DFT results

Task: estimate the r2SCAN meta-GGA result for hexagonal SrAg₂Al₃ (space group P6/mmm).
Answer: modulus of elasticity in shear 51.1 GPa, Young's modulus 125 GPa, Poisson's ratio 0.22, theoretical density 5.27 g/cm³, hydrostatic bulk modulus 75.2 GPa and Ranganathan–Ostoja-Starzewski anisotropy index 0.04

Task: estimate the Boltzmann equation in the hybrid HSE06 result for monoclinic BaAgCuSiTe₄ (space group Cc).
Answer: off-diagonal share of the phonon thermal conductivity at 300 K calculated with HSE06 20 %, lattice thermal conductivity anisotropy ratio κ_max/κ_min at 300 K (BTE, HSE06) 1.38, lattice thermal conductivity along the least conductive direction at 300 K (BTE, HSE06) 0.58 W/mK, HSE06 average phonon linewidth-to-frequency ratio at 300 K 4.7 % and orientationally averaged κ_ph at T = 300 K from the BTE with HSE06 force constants 0.70 W/mK

Task: estimate the r2SCAN meta-GGA result for Gd3Co2Ge3 (space group Cmcm).
Answer: local magnetic moment on Co -1.53 Bohr magnetons

Q: What does DFT-LDA give for orthorhombic SnTe (stannous telluride) (space group Pnma) (remark: doubtful: it includes the strain energy of another functional's geometry)?
A: The heat of formation is -0.23 eV/atom.
As measured, SnTe (Fm-3m) has a formation enthalpy of -60.7 kJ/mol (298 K).

Q: What does DFT (PBEsol) give for Hf4GaSn (space group P4/mcc) (1 + 1 superlattice) (remark: doubtful: two programs disagree under PBEsol)?
A: The imaginary part of the refractive index at 589 nm is 2.030.

Task: estimate the r2SCAN meta-GGA result for V6CrGe (space group Pm-3) (at 9 GPa).
Answer: mean atomic volume 12.5 Å3/atom

Task: estimate the r2SCAN meta-GGA result for orthorhombic CrNi₅Rh₆ (space group Cmmm).
Answer: Cr 3d contribution to N(E_F) in states per eV per Cr atom 0.79, Ni 3d contribution to N(E_F) in states per eV per Ni atom 0.91 and Rh 4d contribution to N(E_F) in states per eV per Rh atom 0.89

Task: estimate the r2SCAN meta-GGA result for cubic Hf₆In₂S (space group Fm3̄m).
Answer: dE_g/dP -3.9 meV/GPa, theoretical volume deformation potential of the band gap a_V 0.44 eV, theoretical derivative of the smallest direct gap with respect to ln V 0.41 eV and hydrostatic bulk modulus 114 GPa

Task: estimate the r2SCAN meta-GGA result for EuPdGe3 (space group I4mm) (remark: doubtful).
Answer: near-Fermi-level density of states (DOS, window half-width ≈ 0.2 eV) 0.499 states/eV per atom and DOS spin polarization near E_F 28.86 %

Q: What does r2SCAN meta-GGA give for triclinic Sr₄Hf₃SnO₁₂ (space group P1̄)?
A: The theoretical E_gap is 4.94 eV.

Q: What does r²SCAN+U give for monoclinic K₃Sr₂MoO₆ (space group C2/m)?
A: The effective mass of electrons is 7.10 m_0.

Task: estimate the DFT (PBEsol) result for orthorhombic MgTiAu₄ (space group Cmmm).
Answer: near-Fermi-level density of states (DOS, window half-width ≈ 0.2 eV) 0.379 states/eV per atom, G_H 46.14 GPa, Young's modulus (Voigt–Reuss–Hill average) 125.5 GPa, ν_H 0.359, longitudinal wave velocity of the polycrystalline aggregate 3.835 km/s and polycrystalline transverse sound velocity 1.796 km/s